Within r2SCAN, WPd6Zn (P4/mmm) is found to have a Fermi-level density of states of 0.34 per eV per atom.
Ru2GaAs (P4/mmm, #123) was studied in r2SCAN, where its Fermi-level density of states equals 0.23 per eV per atom.
Within r2SCAN, LaRhGa2 (P21/m) is found to have a Fermi-level density of states of 0.51 per eV per atom.
Within r2SCAN, YRu2Zn2B (P4/mmm, #123) is found to have a Fermi-level density of states of 0.45 per eV per atom.
La2CoPt3As4 (P-4m2) was studied in r2SCAN, where its Fermi-level density of states equals 0.21 per eV per atom.
In16Sn12Bi (Cm, #8) was studied in r2SCAN, where its Fermi-level density of states equals 0.42 per eV per atom.
Ag2CuAl (P4mm, #99) was studied in r2SCAN, where its Fermi-level density of states equals 0.24 per eV per atom.
YFe2Al9 (I41/amd, #141) was studied in r2SCAN, where its Fermi-level density of states equals 0.44 per eV per atom.